DFT results

α-potassium heptafluorotantalate by r2SCAN -> field gradient Vzz (Ta) 14.1 ×10²¹ V/m², field gradient's asymmetry (Ta) 0.48, quadrupole coupling size (Ta) 1079 MHz, highest NQR line (Ta) 226 MHz
m-hafnium oxide, pair made of niobium on the hafnium site and carbon on the oxygen site by PBE0 (remark: C_O–Nb_Hf(+7) may not be converged; C_O–Nb_Hf(+5) may not be converged) -> transition level above valence band (+7/+5) 2.25 eV